Simulation summary

1. Au(111) on PbWO4(001): r2SCAN+rVV10 film–substrate separation 2.40 Å
2. Y4HfRh5 (space group P4/mmm): HSE06 (remark: doubtful: it includes the strain energy of another functional's geometry) formation energy per atom -1.04 eV/atom
3. Nowotny–Juza lithium zinc nitride: r2SCAN band gap pressure coefficient 35.9 meV/GPa, calculated volume deformation potential of the band gap a_V -4.61 eV, calculated V(∂E_g^dir/∂V) -4.61 eV, bulk modulus of elasticity 129 GPa
4. orthorhombic LaAsTe(001) covered by cubic LaCd(110): r2SCAN+rVV10 minimum interfacial distance 2.92 Å, interface dipole -0.307 eV
5. cadmium mercury zinc telluride Cd2HgZn2Te5 (space group R3m, rhombohedral), R3m site ordering, fraction of unlike pairs = 10%: Stillinger-Weber (force field) atomic volume 31.5 Å³ per atom
6. Y-Zr-Ga compound YZrGa4 (space group Immm, orthorhombic): r2SCAN imaginary part of the interband dielectric function at 3 eV 18, imaginary part of the interband dielectric function at 5 eV 13
7. C4H9N (space group P21/c): r2SCAN+rVV10 formation energy relative to the convex hull 102 meV per atom, atomization energy per atom 4.19 eV/atom, calculated density 1.14 g/cc
8. S3TaTeW, Bi(Te) center in a sheet, on 1 of 6 sublattice sites: r2SCAN+D3(BJ) electronic DOS in a window of about ±0.4 eV centered on the Fermi energy 0.435 states/eV per atom